Computed values

## SnGeVO6 in P42nm, for T = 300 K
r2SCAN+U results
frequency below which phonons contribute 50% of κL: 90 cm⁻¹
frequency below which phonons contribute 90% of κL: 243 cm⁻¹